crystal	theory	r2SCAN isobaric heat capacity at 300 K [J/(mol K)]
B20-type MnGe	r2SCAN, quasi-harmonic to first order, at constant pressure, with the electrons' part, if any	50.2
L21 Mn2TiSi	r2SCAN, quasi-harmonic to first order, at constant pressure, with the electrons' part, if any	91.6